DFT results

Calculations on Hf2O (P-31m, #162) with DFT (r2SCAN) yield an rms Fermi velocity of 4.21 10⁵ m/s, a plasma frequency along the a axis of 2.03 eV, a ħω_p,b of 2.03 eV and a plasma energy along the c direction of 3.54 eV.
With DFT (r2SCAN), we obtain for NaCa2 (P-3m1, #164) an rms Fermi velocity of 4.92 10⁵ m/s, a plasma frequency along the a axis of 2.71 eV, a ħω_p,b of 2.71 eV and a plasma energy along the c direction of 4.22 eV.
With DFT (r2SCAN), we obtain for TiWN3 (Imm2, #44) an rms Fermi velocity of 4.83 10⁵ m/s, a plasma frequency along the a axis of 4.90 eV, a ħω_p,b of 3.97 eV and a plasma energy along the c direction of 2.32 eV.
Calculations on YAu (Cmcm, #63) with DFT (r2SCAN) yield an rms Fermi velocity of 4.36 10⁵ m/s, a plasma frequency along the a axis of 4.11 eV, a ħω_p,b of 3.45 eV and a plasma energy along the c direction of 3.78 eV.
Calculations on YTiN2 (R-3m, #166) with DFT (r2SCAN) yield an rms Fermi velocity of 6.24 10⁵ m/s, a plasma frequency along the a axis of 5.12 eV, a ħω_p,b of 5.12 eV and a plasma energy along the c direction of 5.64 eV.
With DFT (r2SCAN), we obtain for MnP-type PtGe an rms Fermi velocity of 7.35 10⁵ m/s, a plasma frequency along the a axis of 4.36 eV, a ħω_p,b of 4.90 eV and a plasma energy along the c direction of 4.24 eV.
Calculations on GaAl2C (P3m1, #156) with DFT (r2SCAN) yield an rms Fermi velocity of 10.79 10⁵ m/s, a plasma frequency along the a axis of 6.34 eV, a ħω_p,b of 6.34 eV and a plasma energy along the c direction of 2.85 eV.
Calculations on Ti3Ni4Zn (R-3m) with DFT (r2SCAN) yield an rms Fermi velocity of 2.40 10⁵ m/s, a plasma frequency along the a axis of 3.09 eV, a ħω_p,b of 3.09 eV and a plasma energy along the c direction of 2.71 eV.